formula  symmetry  theory  result
Sc2WN4  Fddd  DFT (PBEsol)  unit cell volume (56 atoms) 710.3 Å³
YPd2Al3  P6/mmm  DFT (r2SCAN)  unit cell volume 104.7 Å³; number of formula units Z 1; volume per atom 17.44 Å³